With r2SCAN+rVV10 with HSE06 band edges, we obtain for tetragonal BaTiO3(100) covered by Ag2ZnSnS4(001) a valence band discontinuity ΔEv (positive if higher in Ag2ZnSnS4) of 1.56 eV and a conduction band discontinuity ΔEc (positive if higher in Ag2ZnSnS4) of -0.40 eV.

With r2SCAN+rVV10 with HSE06 band edges, we obtain for K3Bi(0001) covered by hexagonal GaN(10-10) a valence band discontinuity ΔEv (positive if higher in GaN) of -1.16 eV and a conduction band discontinuity ΔEc (positive if higher in GaN) of 1.87 eV.

Calculations on Cu3TaS4(100) covered by BaSrTi2O6(110) [perovskite (100)] with r2SCAN+rVV10 with HSE06 band edges yield a valence band discontinuity ΔEv (positive if higher in BaSrTi2O6) of 0.22 eV and a conduction band discontinuity ΔEc (positive if higher in BaSrTi2O6) of 0.68 eV.

With r2SCAN+rVV10 with HSE06 band edges, we obtain for hexagonal GaN(0001)A covered by YCuO2(11-20) a valence band discontinuity ΔEv (positive if higher in YCuO2) of 0.79 eV and a conduction band discontinuity ΔEc (positive if higher in YCuO2) of 1.51 eV.

With r2SCAN+rVV10 with HSE06 band edges, we obtain for Si(100) covered by K2SO4(001), fit 2 a valence band discontinuity ΔEv (positive if higher in K2SO4) of -4.11 eV and a conduction band discontinuity ΔEc (positive if higher in K2SO4) of 2.35 eV.

Calculations on F-43m GaAs(110) on I-42d CuInSe2(110) with r2SCAN+rVV10 with dielectric-dependent hybrid r2SCAN band edges yield a valence band discontinuity ΔEv (positive if higher in GaAs) of 0.16 eV.

Calculations on InGaP2(100) [zincblende (110)] covered by AgInS2(110) with HSE (remark: not checked against measurements) yield a valence band discontinuity ΔEv (positive if higher in AgInS2) of -0.53 eV and a conduction band discontinuity ΔEc (positive if higher in AgInS2) of -0.87 eV.

Calculations on Pnma LaLuO3(100) on I-42d CuInSe2(110) with r2SCAN+rVV10 with HSE06 band edges yield a valence band discontinuity ΔEv (positive if higher in LaLuO3) of -2.18 eV and a conduction band discontinuity ΔEc (positive if higher in LaLuO3) of 3.63 eV.